First-principles data

With r2SCAN+rVV10, we obtain for pyrite-type MnTe2 a vibrational free energy (50 K) of 20 meV/atom, a vibrational free energy (100 K) of 13 meV/atom, a vibrational free energy (200 K) of -14 meV/atom, a vibrational free energy (298 K) of -53 meV/atom, a vibrational free energy (600 K) of -217 meV/atom and a vibrational free energy (1000 K) of -494 meV/atom. Calculations on BiAu3O6 (C2/m) with DFT-r2SCAN yield a vibrational free energy (50 K) of 58 meV/atom, a vibrational free energy (100 K) of 55 meV/atom, a vibrational free energy (200 K) of 41 meV/atom, a vibrational free energy (298 K) of 19 meV/atom, a vibrational free energy (600 K) of -85 meV/atom and a vibrational free energy (1000 K) of -280 meV/atom. With r2SCAN+rVV10, we obtain for Sn2O(C4O4)·H2O (C2/m) a vibrational free energy (50 K) of 130 meV/atom, a vibrational free energy (100 K) of 128 meV/atom, a vibrational free energy (200 K) of 118 meV/atom, a vibrational free energy (298 K) of 102 meV/atom, a vibrational free energy (600 K) of 25 meV/atom and a vibrational free energy (1000 K) of -123 meV/atom. Calculations on Ag2PdP2O7 (C2/c) with DFT-r2SCAN yield a vibrational free energy (50 K) of 79 meV/atom, a vibrational free energy (100 K) of 76 meV/atom, a vibrational free energy (200 K) of 63 meV/atom, a vibrational free energy (298 K) of 43 meV/atom, a vibrational free energy (600 K) of -52 meV/atom and a vibrational free energy (1000 K) of -230 meV/atom. Calculations on CaGaB3O7 (Cmme) with DFT-r2SCAN yield a vibrational free energy (50 K) of 108 meV/atom, a vibrational free energy (100 K) of 107 meV/atom, a vibrational free energy (200 K) of 103 meV/atom, a vibrational free energy (298 K) of 93 meV/atom, a vibrational free energy (600 K) of 37 meV/atom and a vibrational free energy (1000 K) of -87 meV/atom. Calculations on GaZrMoO6 (P4_2nm) with r2SCAN+U yield a vibrational free energy (50 K) of 69 meV/atom, a vibrational free energy (100 K) of 67 meV/atom, a vibrational free energy (200 K) of 60 meV/atom, a vibrational free energy (298 K) of 44 meV/atom, a vibrational free energy (600 K) of -37 meV/atom and a vibrational free energy (1000 K) of -201 meV/atom. Calculations on YBiO3 (R3c) with DFT-r2SCAN yield a vibrational free energy (50 K) of 51 meV/atom, a vibrational free energy (100 K) of 48 meV/atom, a vibrational free energy (200 K) of 34 meV/atom, a vibrational free energy (298 K) of 12 meV/atom, a vibrational free energy (600 K) of -95 meV/atom and a vibrational free energy (1000 K) of -295 meV/atom. Calculations on CsVN2 (Fd-3m) with DFT-r2SCAN yield a vibrational free energy (50 K) of 61 meV/atom, a vibrational free energy (100 K) of 58 meV/atom, a vibrational free energy (200 K) of 43 meV/atom, a vibrational free energy (298 K) of 21 meV/atom, a vibrational free energy (600 K) of -85 meV/atom and a vibrational free energy (1000 K) of -280 meV/atom. Calculations on Ba2FeO3F (P4/nmm) with r2SCAN+U yield a vibrational free energy (50 K) of 45 meV/atom, a vibrational free energy (100 K) of 43 meV/atom, a vibrational free energy (200 K) of 29 meV/atom, a vibrational free energy (298 K) of 5 meV/atom, a vibrational free energy (600 K) of -107 meV/atom and a vibrational free energy (1000 K) of -313 meV/atom. Calculations on CuIn2S4 (I-4) with DFT-r2SCAN yield a vibrational free energy (50 K) of 34 meV/atom, a vibrational free energy (100 K) of 29 meV/atom, a vibrational free energy (200 K) of 9 meV/atom, a vibrational free energy (298 K) of -22 meV/atom, a vibrational free energy (600 K) of -157 meV/atom and a vibrational free energy (1000 K) of -395 meV/atom. Calculations on CoGaGe (P4/nmm) with DFT-r2SCAN yield a vibrational free energy (50 K) of 33 meV/atom, a vibrational free energy (100 K) of 30 meV/atom, a vibrational free energy (200 K) of 14 meV/atom, a vibrational free energy (298 K) of -13 meV/atom, a vibrational free energy (600 K) of -138 meV/atom and a vibrational free energy (1000 K) of -364 meV/atom. Calculations on Cr2(CN2)3 (R-3c) with DFT-r2SCAN yield a vibrational free energy (50 K) of 117 meV/atom, a vibrational free energy (100 K) of 116 meV/atom, a vibrational free energy (200 K) of 111 meV/atom, a vibrational free energy (298 K) of 101 meV/atom, a vibrational free energy (600 K) of 38 meV/atom and a vibrational free energy (1000 K) of -93 meV/atom.